r²SCAN+U+rVV10 gives Br4CoCsRb in P21/m, monoclinic a minimum Co–Br interatomic distance of 2.40 Å, a minimum Rb–Br interatomic distance of 3.40 Å and a minimum Cs–Br interatomic distance of 3.60 Å.

r2SCAN predicts that Ru in Pm-3n has a density of electronic states g(E) within roughly 0.2 eV on either side of the Fermi level of 1.285 states/eV per atom.

r²SCAN+rVV10 gives Cl15NiTh6 in Im-3m, cubic a ΔEf of -2.20 eV atom⁻¹.

PBEsol gives Al3InSbTe3 in Immm a density of electronic states g(E) within roughly 0.4 eV on either side of the Fermi level of 0.335 states/eV per atom and a ΔE_mix vs. I4/mmm In4SbTe3 and I4/mmm Al4SbTe3 of 17.97 meV per atom.

r2SCAN gives Ba6Cl2EuF12 in P-6, hexagonal an average volume per atom of 19.0 Å^3/atom.

HSE06 gives Ca3Cs2O16S4 in P21/c, monoclinic a theoretical minimum direct band gap of 7.21 eV and a theoretical SOC-corrected band gap of 7.21 eV.

vdW-DF-cx gives Ba2CoIn in R3m a ΔEf of 0.10 eV atom⁻¹.

r2SCAN gives VFe2Ni9 in P4/mmm an electric field gradient Vzz at V of 0.53 ×10²¹ V/m², an EFG asymmetry parameter η at the V site of 0.00, an absolute value of eQV_zz/h at the vanadium nucleus of 0.672 MHz, a V NQR frequency ν_NQR (highest line) of 0.144 MHz, an electric field gradient Vzz at Fe of -0.13 ×10²¹ V/m² and an EFG asymmetry parameter η at the Fe site of 0.00.

r2SCAN predicts that Ta4CN3 in Pm-3m has an elastic bulk modulus of 349 GPa.

r²SCAN + spin-orbit coupling predicts that electron carriers in Cd2CuGaS4 in Cm, monoclinic (remark: The undoped crystal's own electrons and holes change the coefficient by 10 μV/K or more up to 10¹⁸ per cm³ at 600 K and up to 10¹⁹ at 900 K, and the second set's often at heavier doping and lower temperature too. Those values hang on the gap, and on giving electrons and holes the same relaxation time. r2SCAN usually makes a gap too narrow. HSE06 gives these bands a gap of 1.13 eV) has a largest ratio of power factor to scattering time at 300 K of 1.4 ×10¹⁰ W/(m K² s), a largest ratio of power factor to scattering time at 600 K of 4.2 ×10¹⁰ W/(m K² s) and a largest ratio of power factor to scattering time at 900 K of 9.1 ×10¹⁰ W/(m K² s).

HSE06 gives TaV2W3 in Amm2 a lowest Γ-point phonon frequency excluding acoustic modes (imaginary reported as negative) of 137.3 cm^-1.

r2SCAN predicts that Ni4Pd7Zn in P4/mmm, tetragonal has an average volume per atom of 13.5 Å^3/atom.

r2SCAN predicts that InIr2Zn in P4/mmm, tetragonal has an absolute value of eQV_zz/h at the indium nucleus of 9.55 MHz and an In NQR frequency ν_NQR (highest line) of 1.59 MHz.

r2SCAN gives Sc2TeS in R-3m an average volume per atom of 21.3 Å^3/atom.

PBEsol gives Al5NbTaTi in P4/mmm, tetragonal a room-temperature resistivity of 18.3 μΩ·cm.

r2SCAN gives BaGe2Ir2 in I4/mmm, tetragonal a density of states at the Fermi level of 0.20 per eV per atom.

HSE06 + spin-orbit coupling gives holes in BaZn2Sb2 in Pnma a maximum power factor divided by relaxation time at 300 K with a Seebeck coefficient magnitude of at least 100 μV/K of 2.1 ×10¹⁰ W/(m K² s), a maximum power factor divided by relaxation time at 600 K with a Seebeck coefficient magnitude of at least 100 μV/K of 7.9 ×10¹⁰ W/(m K² s) and a maximum power factor divided by relaxation time at 900 K with a Seebeck coefficient magnitude of at least 100 μV/K of 19 ×10¹⁰ W/(m K² s).

r2SCAN gives CaIn7 in Fm-3m, cubic a spread of the SC gap Δ(k) over the FS (r2SCAN, incl. any SOC correction) of 26 %, a London magnetic penetration depth of the defect-free crystal (r2SCAN plus any SOC correction) of 38 nm, an intrinsic coherence length ξ0 (r²SCAN, SOC-corrected where applicable) of 124 nm, a λ⟨ω²⟩ (r2SCAN, with any SOC correction) of 73 meV² and a logarithmic moment ω_log of the Eliashberg spectral function at the r2SCAN level, after any spin-orbit correction of 5.9 meV.

HSE06 predicts that C18H32N8O2 in P-1 has a theoretical band-gap energy of 3.63 eV.

HSE06 gives sodium hydrosulfide (NaHS) in P21/m, monoclinic a lowest Γ-point phonon frequency excluding acoustic modes (imaginary reported as negative) of 81.32 cm^-1.

r²SCAN+rVV10 gives the (0001) surface of MnP2S6 in R3 (ending in 3 S over P, from the bulk band edges) a valence band maximum below the vacuum level of 6.38 eV.

HSE06 + spin-orbit coupling predicts that holes in KAgSe in P4/nmm has a maximum power factor divided by relaxation time at 300 K with a Seebeck coefficient magnitude of at least 100 μV/K of 6.9 ×10¹⁰ W/(m K² s).

r²SCAN with HSE06 band edges predicts that the N_Te defect in IrSbTe in P213, cubic (remark: further charges may be stable) has an unpaired-electron count n_unp at a net charge of +3 of 0.00, an unpaired-electron count n_unp at a net charge of +1 of 0.00, an unpaired-electron count n_unp at a net charge of 0 of 1 and an unpaired-electron count n_unp at a net charge of -1 of 0.00.

r2SCAN predicts that CaCo2N2(10-10) surface in P-3m1, trigonal has an E_surf of 0.59 J/m².

r2SCAN predicts that BaCaPt2Sn2 in P-3m1, trigonal has a CIELAB lightness of 74, a color coordinate a* of -2, a b* of -3 and a chroma in the CIE L*a*b* colour space of 3.

r2SCAN gives O9Sr3W2 in C2/c, monoclinic a calculated density of 7.10 g/cm³, a decomposition energy (negative if stable) of 20 meV per atom and an E_coh of 6.27 eV atom⁻¹.

r2SCAN gives wurtzite manganese telluride in P63mc, hexagonal (remark: not the ground state) a lowest Γ-point phonon frequency excluding acoustic modes (imaginary reported as negative) of 36.08 cm^-1.

r2SCAN predicts that B4HfNi4 in P42/nmc, tetragonal has a reflectance at 450 nm of 41 %, a reflectance at 550 nm of 58 %, a reflectance at 633 nm of 56 % and a reflectance at 650 nm of 55 %.

r2SCAN gives tellurium dissolved at low concentration in Mn12Tm in I-4m2, tetragonal (remark: it replaces Mn; with a chemical potential of 0.0 eV for the replaced atom) a solution enthalpy referenced to the pure solute element of 0.26 eV.

r²SCAN+rVV10 gives O4Sb2Sr in C2/m, monoclinic a constant-volume specific heat capacity at 298 K of 0.362 J/g·K.

r²SCAN+rVV10 predicts that MnCrS4 in P2/m has a total magnetic moment per atom of 0.86 Bohr magnetons per atom.

r2SCAN gives Rb2AcReN4 in Pmn21 an electric field gradient Vzz at Re of 14.3 ×10²¹ V/m², an EFG asymmetry parameter η at the Re site of 0.81, an absolute value of eQV_zz/h at the rhenium nucleus of 670 MHz and a Re NQR frequency ν_NQR (highest line) of 183 MHz.